First-principles data

MgNiO3 (R-3) was studied in HSE, where its computed least direct gap equals 3.20 eV.